Calculated properties

WB2 [Pnma]
functional: DFT (r2SCAN)
net moment: 0.0 μB per atom